Calculated properties

NaLiCeSe3 (space group P21/m) by r2SCAN+rVV10 -> mean atoms-in-molecules (AIM) basin volume for Na 9.4 Å3, mean atoms-in-molecules (AIM) basin volume for Li 4.1 Å3, mean atoms-in-molecules (AIM) basin volume for Ce 19.5 Å3, mean atoms-in-molecules (AIM) basin volume for Se 37.6 Å3